{"compound": "Eu2Pb", "space_group": "Pnma", "method": "r2SCAN", "states at the Fermi level per eV per atom of its element (Eu 5d)": 0.065, "states at the Fermi level per eV per atom of its element (Eu 4f)": 0.080, "states at the Fermi level per eV per atom of its element (Pb 6s)": 0.001, "states at the Fermi level per eV per atom of its element (Pb 6p)": 0.052}
{"compound": "Rh2ZnIn2", "space_group": "Immm", "method": "r2SCAN", "states at the Fermi level per eV per atom of its element (Rh 4d)": 0.37, "states at the Fermi level per eV per atom of its element (Zn 3d)": 0.011, "states at the Fermi level per eV per atom of its element (In 5s)": 0.054, "states at the Fermi level per eV per atom of its element (In 5p)": 0.28}
{"compound": "ZnAu5Ag6", "space_group": "#12", "method": "r2SCAN", "states at the Fermi level per eV per atom of its element (Ag 4d)": 0.040, "states at the Fermi level per eV per atom of its element (Au 5d)": 0.090, "states at the Fermi level per eV per atom of its element (Zn 3d)": 0.005}
{"compound": "Zn7Pt4Ca3", "space_group": "#12", "method": "r2SCAN", "states at the Fermi level per eV per atom of its element (Ca 3d)": 0.36, "states at the Fermi level per eV per atom of its element (Pt 5d)": 0.18, "states at the Fermi level per eV per atom of its element (Zn 3d)": 0.008}
{"compound": "CuPt6Ni", "space_group": "#12", "method": "r2SCAN", "states at the Fermi level per eV per atom of its element (Ni 3d)": 1.04, "states at the Fermi level per eV per atom of its element (Pt 5d)": 1.13, "states at the Fermi level per eV per atom of its element (Cu 3d)": 0.27}
{"compound": "In6MgCa", "space_group": "#123", "method": "r2SCAN", "states at the Fermi level per eV per atom of its element (Ca 3d)": 0.46, "states at the Fermi level per eV per atom of its element (In 5s)": 0.11, "states at the Fermi level per eV per atom of its element (In 5p)": 0.36}
{"compound": "WNb3Te6Se2", "space_group": "#44", "method": "r2SCAN+rVV10", "states at the Fermi level per eV per atom of its element (Nb 4d)": 0.58, "states at the Fermi level per eV per atom of its element (W 5d)": 0.90, "states at the Fermi level per eV per atom of its element (Te 5s)": 0.013, "states at the Fermi level per eV per atom of its element (Te 5p)": 0.20, "states at the Fermi level per eV per atom of its element (Se 4p)": 0.15}
{"compound": "Pt3SrBa7", "space_group": "#8", "method": "r2SCAN+rVV10", "states at the Fermi level per eV per atom of its element (Ba 5d)": 0.56, "states at the Fermi level per eV per atom of its element (Sr 4d)": 0.35, "states at the Fermi level per eV per atom of its element (Pt 5d)": 0.041}
{"compound": "Ga2ZnRh4Sc", "space_group": "#123", "method": "r2SCAN", "states at the Fermi level per eV per atom of its element (Sc 3d)": 0.12, "states at the Fermi level per eV per atom of its element (Rh 4d)": 0.24, "states at the Fermi level per eV per atom of its element (Zn 3d)": 0.013, "states at the Fermi level per eV per atom of its element (Ga 4s)": 0.024, "states at the Fermi level per eV per atom of its element (Ga 4p)": 0.099}
{"compound": "InZnAg2Sc4", "space_group": "#166", "method": "r2SCAN", "states at the Fermi level per eV per atom of its element (Sc 3d)": 0.94, "states at the Fermi level per eV per atom of its element (Ag 4d)": 0.091, "states at the Fermi level per eV per atom of its element (Zn 3d)": 0.013, "states at the Fermi level per eV per atom of its element (In 5s)": 0.015, "states at the Fermi level per eV per atom of its element (In 5p)": 0.40}
{"compound": "PtRh2CoLa8", "space_group": "#10", "method": "r2SCAN", "states at the Fermi level per eV per atom of its element (La 5d)": 0.83, "states at the Fermi level per eV per atom of its element (La 4f)": 0.076, "states at the Fermi level per eV per atom of its element (Co 3d)": 0.24, "states at the Fermi level per eV per atom of its element (Rh 4d)": 0.13, "states at the Fermi level per eV per atom of its element (Pt 5d)": 0.073}
{"compound": "AuScSi", "space_group": "#62", "method": "r2SCAN", "states at the Fermi level per eV per atom of its element (Sc 3d)": 0.35, "states at the Fermi level per eV per atom of its element (Au 5d)": 0.046, "states at the Fermi level per eV per atom of its element (Si 3p)": 0.068}
{"compound": "TaBa3As4", "space_group": "#62", "method": "r2SCAN+rVV10", "states at the Fermi level per eV per atom of its element (Ba 5d)": 0.056, "states at the Fermi level per eV per atom of its element (Ta 5d)": 0.24, "states at the Fermi level per eV per atom of its element (As 4s)": 0.012, "states at the Fermi level per eV per atom of its element (As 4p)": 0.14}
{"compound": "ordered Ta0.5Nb0.5", "space_group": "#11", "method": "r2SCAN", "states at the Fermi level per eV per atom of its element (Ta 5d)": 1.15, "states at the Fermi level per eV per atom of its element (Nb 4d)": 1.06}
{"compound": "Pd8ScTe2", "space_group": "#71", "method": "r2SCAN", "states at the Fermi level per eV per atom of its element (Sc 3d)": 0.32, "states at the Fermi level per eV per atom of its element (Pd 4d)": 0.44, "states at the Fermi level per eV per atom of its element (Te 5s)": 0.053, "states at the Fermi level per eV per atom of its element (Te 5p)": 0.83}
{"compound": "In4CuIr", "space_group": "#123", "method": "r2SCAN", "states at the Fermi level per eV per atom of its element (Ir 5d)": 0.61, "states at the Fermi level per eV per atom of its element (Cu 3d)": 0.096, "states at the Fermi level per eV per atom of its element (In 5s)": 0.078, "states at the Fermi level per eV per atom of its element (In 5p)": 0.38}
{"compound": "BiAg2BaAs", "space_group": "#129", "method": "r2SCAN+rVV10", "states at the Fermi level per eV per atom of its element (Ba 5d)": 0.14, "states at the Fermi level per eV per atom of its element (Ag 4d)": 0.067, "states at the Fermi level per eV per atom of its element (Bi 6s)": 0.046, "states at the Fermi level per eV per atom of its element (Bi 6p)": 0.49, "states at the Fermi level per eV per atom of its element (As 4s)": 0.008, "states at the Fermi level per eV per atom of its element (As 4p)": 0.38}
{"compound": "La2SrTe3", "space_group": "#71", "method": "r2SCAN+rVV10", "states at the Fermi level per eV per atom of its element (Sr 4d)": 0.30, "states at the Fermi level per eV per atom of its element (La 5d)": 0.98, "states at the Fermi level per eV per atom of its element (La 4f)": 0.20, "states at the Fermi level per eV per atom of its element (Te 5s)": 0.003, "states at the Fermi level per eV per atom of its element (Te 5p)": 0.062}
{"compound": "KOs2O6", "space_group": "Fd-3m", "method": "r2SCAN", "states at the Fermi level per eV per atom of its element (Os 5d)": 0.57, "states at the Fermi level per eV per atom of its element (O 2p)": 0.18}
{"compound": "SnCrRb2Br6", "space_group": "#139", "method": "r2SCAN+U+rVV10", "states at the Fermi level per eV per atom of its element (Cr 3d)": 0.81, "states at the Fermi level per eV per atom of its element (Sn 5s)": 0.056, "states at the Fermi level per eV per atom of its element (Sn 5p)": 0.16, "states at the Fermi level per eV per atom of its element (Br 4p)": 0.049}
{"compound": "ordered TiFeCoIn0.5Al0.5", "space_group": "#115", "method": "r2SCAN", "states at the Fermi level per eV per atom of its element (Ti 3d)": 0.26, "states at the Fermi level per eV per atom of its element (Fe 3d)": 0.70, "states at the Fermi level per eV per atom of its element (Co 3d)": 0.30, "states at the Fermi level per eV per atom of its element (In 5s)": 0.008, "states at the Fermi level per eV per atom of its element (In 5p)": 0.087, "states at the Fermi level per eV per atom of its element (Al 3p)": 0.14}
{"compound": "ordered YAs0.2P0.8", "space_group": "#71", "method": "r2SCAN", "states at the Fermi level per eV per atom of its element (Y 4d)": 0.074, "states at the Fermi level per eV per atom of its element (As 4s)": 0.00, "states at the Fermi level per eV per atom of its element (As 4p)": 0.085, "states at the Fermi level per eV per atom of its element (P 3p)": 0.069}
{"compound": "Zn2Pt8Mn", "space_group": "#12", "method": "r2SCAN", "states at the Fermi level per eV per atom of its element (Mn 3d)": 0.19, "states at the Fermi level per eV per atom of its element (Pt 5d)": 0.72, "states at the Fermi level per eV per atom of its element (Zn 3d)": 0.010}
{"compound": "IrNi2Ta", "space_group": "#38", "method": "r2SCAN", "states at the Fermi level per eV per atom of its element (Ta 5d)": 0.20, "states at the Fermi level per eV per atom of its element (Ni 3d)": 0.28, "states at the Fermi level per eV per atom of its element (Ir 5d)": 0.21}